Within r2SCAN, the cubic Sc-Ti-Mn compound ScTi<sub>3</sub>Mn<sub>4</sub> (110) surface in Im-3m, cubic is found to have a surface energy of 1.49 J/m2.
Within r2SCAN, Ca2Rh in Fm-3m is found to have a reflectance dip wavelength of 460 nm and a reflectance at the dip minimum of 37 %.
monoclinic Y<sub>5</sub>TeSe<sub>4</sub> in C2/m, monoclinic was studied in r²SCAN+rVV10, where its ρλ product along the least favorable axis equals 21.0 ×10⁻¹⁶ Ω m².
Ti4GeSiC2 in P-6m2 was studied in r2SCAN, where its mean Ti Bader volume equals 9.2 Å^3, its mean Ge Bader volume equals 21.4 Å^3, its mean Si Bader volume equals 20.8 Å^3 and its mean C Bader volume equals 12.9 Å^3.
Within r2SCAN, the (010) facet of monoclinic Sr<sub>8</sub>Mn<sub>2</sub>FeN<sub>8</sub> (strontium manganese iron nitride) in C2/m, monoclinic (Sr<sub>8</sub>Mn<sub>2</sub>FeN<sub>8</sub> termination above Sr<sub>8</sub>Mn<sub>2</sub>FeN<sub>8</sub>) is found to have a perpendicular relaxation of the outermost nitrogen atoms away from the slab's central plane of -0.10 Å, a perpendicular relaxation of the outermost manganese atoms away from the slab's central plane of -0.13 Å and a perpendicular relaxation of the outermost iron atoms away from the slab's central plane of -0.07 Å.
P41212 SiO2(001) on Pm-3m RuAl(110) was studied in r²SCAN+rVV10 (remark: this method missed its lab check), where its total (electronic + ionic) dielectric constant of the film's bulk phase along the interface normal equals 3.85 and its bulk-crystal electronic permittivity of the film material in the film's out-of-plane direction equals 2.24.
orthorhombic LaInOSe<sub>2</sub> in Aem2, orthorhombic was studied in r2SCAN, where its hull distance equals 0.0 meV atom⁻¹, its cohesive energy E<sub>c</sub> equals 4.90 eV per atom and its density equals 6.13 g/cm3.
Within HSE06, Mg substituting for Ga at the Pt(311)/GaN(10-10) interface (2.02×10¹⁴/cm²) (remark: the reference site may not be converged; an idealized interface; the same calculation in r2SCAN failed its lab check on Si and Ge) is found to have a ΔE<sub>seg</sub> (GaN bulk → interface) of -1.76 eV.
Within PBEsol, the (110) facet of monoclinic Ti<sub>6</sub>C<sub>5</sub> (titanium carbide) in C2/m, monoclinic (4.4 Å thin film) is found to have a surface energy of 3.11 J/m2.
monoclinic La<sub>4</sub>RhSi (lanthanum rhodium silicide) in C2/c, monoclinic was studied in r2SCAN, where its average La Bader charge equals 0.86 e, its average Rh Bader charge equals -1.55 e and its average Si Bader charge equals -1.89 e.
A neutral In-on-Ni antisite in Ni4CuIn in F-43m (24-atom cell) was studied in r2SCAN (remark: not the ground state; doubtful), where its mean outward relaxation of the nearest neighbours around the defect equals 0.068 Å and its max. displacement of host atoms equals 0.121 Å.
Within r2SCAN, tetragonal La<sub>2</sub>Pt<sub>3</sub>ZnGe<sub>4</sub> (lanthanum platinum zinc germanide) in P-4m2, tetragonal is found to have a density of 10.4 g/cm3.
monoclinic CsLiBaBr<sub>4</sub> (cesium lithium barium bromide) in P2<sub>1</sub>/m, monoclinic was studied in r²SCAN+rVV10, where its average Cs Bader charge equals 0.86 e, its average Li Bader charge equals 0.88 e, its average Ba Bader charge equals 1.56 e and its average Br Bader charge equals -0.83 e.
Ca2RuSbO6 in P2_1/c was studied in r2SCAN, where its mean Ru spin moment together with the spin it induces in its surroundings equals 1 μB.
Within r2SCAN, YAg in Pm-3m is found to have a bare Drude plasma energy of 5.09 eV, a position of the lowest plasmon resonance of 11.38 eV, a −Re(ε)/Im(ε) at a wavelength of 633 nm of 0.59, an α<sub>s</sub> (opaque sample) of 38 %, a visible light transmission (VLT) through a 10 nm film of 54 % and an average interband dielectric loss factor ε″ over the 800–2500 nm band of 28.
orthorhombic LuNiSi<sub>2</sub> (lutetium nickel silicide) in Cmcm, orthorhombic was studied in r2SCAN, where its mean Lu Bader volume equals 14.0 Å^3, its mean Ni Bader volume equals 14.8 Å^3 and its mean Si Bader volume equals 16.4 Å^3.
Within r²SCAN+rVV10, La<sub>2</sub>O<sub>3</sub>–HfO<sub>2</sub> glass (36.1 mol% La<sub>2</sub>O<sub>3</sub>, 63.9 mol% HfO<sub>2</sub>) (remark: a learned potential made the glass) is found to have a density of 7.440 g/cm3, an E of 98.545 GPa, an average cation coordination of 6.459, a bond length averaged over all bonds of 2.314 Å and a formation energy per atom of -3.749 eV per atom.
Within r²SCAN+rVV10 with HSE06 band edges, fluorine on the tellurium site (F<sub>Te</sub>) in monoclinic CdZn<sub>2</sub>Te<sub>3</sub> (cadmium zinc telluride) in Cc, monoclinic (crystallographic site 4a located at 0.13, 0.26, 0.87) is found to have a transition level (+1/-1) above E<sub>v</sub> of 1.11 eV and a transition level (+1/-1) below E<sub>c</sub> of 0.90 eV.
rhombohedral V<sub>4</sub>MoSe<sub>10</sub> (vanadium molybdenum selenide) in R3m, rhombohedral was studied in r²SCAN+rVV10, where its shortest V–Se bond length equals 2.49 Å and its shortest Mo–Se bond length equals 2.53 Å.
tetragonal Sc-Mg-Al compound Sc<sub>3</sub>Mg<sub>2</sub>Al in P4/mmm, tetragonal was studied in r2SCAN, where its spectral width of the hyperbolic regime equals 0.00 eV and its average interband dielectric loss factor ε″ over the 800–2500 nm band equals 32.
Within r2SCAN, CuVF6 in P-1 is found to have a mean on-site interatomic force constant (IFC) for Cu of 216 N/m, a mean on-site interatomic force constant (IFC) for V of 513 N/m and a mean on-site interatomic force constant (IFC) for F of 141 N/m.
Within r2SCAN, tetragonal Hg<sub>2</sub>Mg<sub>3</sub>S<sub>4</sub>Se in I-4m2, tetragonal is found to have an atomic volume of 24.6 Å3/atom.
Within r2SCAN, rhombohedral Zn<sub>4</sub>Se<sub>3</sub>S in R3m, rhombohedral (remark: signs depend on the cell's orientation) is found to have a piezoelectric coefficient d<sub>15</sub> of -0.4 pC/N, a piezoelectric coefficient d<sub>22</sub> of 0.2 pC/N, a piezoelectric coefficient d<sub>31</sub> of -0.2 pC/N and a piezoelectric coefficient d<sub>33</sub> of 0.5 pC/N.
Within r²SCAN+rVV10 with HSE06 band edges, a Mo<sub>2</sub>C(101)/cubic HfO<sub>2</sub>(111) stack (remark: this method failed a lab check: a barrier's change between two metals on one substrate) is found to have a Schottky barrier Φ<sub>n</sub> of 2.04 eV and a Schottky barrier Φ<sub>p</sub> of 3.39 eV.
Sn6SSe3Te2 in Pmm2 was studied in LDA, where its atomic volume equals 26.9 Å3/atom.
Al(TeO3)F in P21/c was studied in r2SCAN, where its static dielectric constant κ equals 9.7.
orthorhombic Cs<sub>2</sub>RbCrOF<sub>5</sub> in Fmm2, orthorhombic was studied in r²SCAN+U, where its atomic volume equals 19.1 Å3/atom.
Electrons in Na3TlO2 in Pnma was studied in r²SCAN + SOC, where its Seebeck coefficient S at T = 900 K and doping concentration 1e+18 cm⁻³ equals -662 μV/K, its Seebeck coefficient S at T = 900 K and doping concentration 1e+19 cm⁻³ equals -464 μV/K, its Seebeck coefficient S at T = 900 K and doping concentration 1e+20 cm⁻³ equals -268 μV/K and its Seebeck coefficient S at T = 900 K and doping concentration 1e+21 cm⁻³ equals -95 μV/K.
N on O's site in monoclinic HfO2 in P21/c was studied in PBE0, where its transition level (+4/+2) above E<sub>v</sub> equals 1.64 eV and its transition level (+2/-1) above E<sub>v</sub> equals 2.10 eV.
monoclinic Y<sub>4</sub>N<sub>2</sub>S<sub>2</sub>Se in C2/m, monoclinic was studied in HSE06, where its atomic volume equals 21.7 Å3/atom.
Within r²SCAN shifted to the HSE06 gap, trigonal AlSiO<sub>3</sub> in P-31m, trigonal is found to have a direct optical absorption onset E<sub>onset</sub> at 1 μm⁻¹ of 7.20 eV, a calculated energy difference ΔE (absorption onset minus band gap) of 0.38 eV, a direct optical absorption onset E<sub>onset</sub> at 10 μm⁻¹ of 7.23 eV, a direct absorption coefficient at 589 nm of 0.00 per μm and a photovoltaic efficiency limit of a 0.5 μm film from direct optical transitions of 0.0 %.
Within r2SCAN, non-crystalline Fe<sub>61</sub>B<sub>21</sub>P<sub>18</sub> (at.%) (remark: a learned potential made the glass) is found to have a constant-volume specific heat (harmonic approximation, 100 K) of 0.241 J g⁻¹ K⁻¹, a constant-volume specific heat (harmonic approximation, 150 K) of 0.351 J g⁻¹ K⁻¹, a constant-volume specific heat (harmonic approximation, 200 K) of 0.421 J g⁻¹ K⁻¹, a constant-volume specific heat (harmonic approximation, 250 K) of 0.467 J g⁻¹ K⁻¹, a constant-volume specific heat (harmonic approximation, 300 K) of 0.498 J g⁻¹ K⁻¹ and a constant-volume specific heat (harmonic approximation, 400 K) of 0.534 J g⁻¹ K⁻¹.